Calculated properties

r2SCAN predicts that Li4Ce3YSe8 [R-3m] has a number of electrons in occupied 5d states per Ce atom of 1.8, a number of electrons in occupied 4f states per Ce atom of 1.2, a VBM-referenced center of mass of the occupied Ce 4f partial DOS of -0.27 eV, a number of electrons in occupied 4d states per Y atom of 1.7, a number of electrons in occupied 4p states per Se atom of 4.8 and a VBM-referenced center of mass of the occupied Se 4p partial DOS of -2.90 eV.
PBEsol gives LaBrClI [Pm, monoclinic] (+2.25% shear, axes [100] and [010]) a frequency of the lowest Γ-point optical mode (negative values denote imaginary frequencies) of 62.47 cm^-1.
r²SCAN+U gives SrCoIrO6 [P312, trigonal] a Sr 4d PDOS at EF (states/eV/Sr atom) of 0.040, a Co 3d PDOS at EF (states/eV/Co atom) of 0.23, an Ir 5d PDOS at EF (states/eV/Ir atom) of 0.67 and an O 2p PDOS at EF (states/eV/O atom) of 0.20.
r2SCAN predicts that Y3Ni6Al2 [Im-3m] has a volume-specific absorption cross-section σ_abs/V of a small sphere in H₂O (400–700 nm) of 19 μm²/μm³ and a volume-specific absorption cross-section σ_abs/V of a small sphere in H₂O (700–1350 nm) of 4.7 μm²/μm³.
WC gives Cu_Ni^{0} (site 1 of 2) in Ni2CuAl3 [P21/m, monoclinic] (24-atom host supercell, chemical potentials taken from the elemental phases) (remark: doubtful: it includes the strain energy of another functional's geometry) a formation energy E_f of 1.00 eV.
GW (G₀W₀@r²SCAN) gives BeGeAsP [Cc, monoclinic] a calculated minimum direct band gap of 1.93 eV, a quasiparticle weight at the valence band maximum of 0.78, a quasiparticle weight at the conduction band minimum of 0.79, a calculated Eg^SOC of 1.54 eV and a calculated lowest direct energy gap with spin–orbit effects of 1.88 eV.
HSE06 + SOC predicts that holes in Zr6O11 [Pmm2] has a Seebeck coefficient at 300 K and a carrier concentration of 1e+18 cm⁻³ of 547 uV/K, a Seebeck coefficient at 300 K and a carrier concentration of 1e+19 cm⁻³ of 349 uV/K, a Seebeck coefficient at 300 K and a carrier concentration of 1e+20 cm⁻³ of 152 uV/K and a Seebeck coefficient at 300 K and a carrier concentration of 1e+21 cm⁻³ of 27 uV/K.
HSE06+D3(BJ) gives NiNO2F6 [Cmmm, orthorhombic] (pressure: 1.5 GPa) an atomic volume of 11.8 Å³ per atom.
r2SCAN gives Sc3Ir4Al [Pmmm] an unscreened free-electron (Drude) plasma energy of 2.15 eV, a lowest principal unscreened plasma frequency of 1.51 eV, a lowest plasmon excitation energy of 15.23 eV, a quasi-static Q_LSPR (−ε1/ε2) at 633 nm of 0.22, an αs (opaque sample) of 41 % and a visible transmittance T_vis at a film thickness of 10 nm of 31 %.
PBEsol+DMFT gives F_C in Nb2GaC MAX phase (1 out of 8) a highest long-lived on-site d-electron moment in the paramagnetic (PM) phase of 0.101 μ_B and a largest instantaneous d-shell magnetic moment of 1.703 μ_B.
r2SCAN gives Li2PbMgCl6 [R3, rhombohedral] an electron effective mass of 1.20 m₀.
r²SCAN+rVV10 predicts that NiSe [F-43m] has a formation enthalpy of -0.22 eV atom⁻¹. In the lab, NiSe (phase not stated) shows a formation enthalpy of -14.1 kcal/mol (298 K).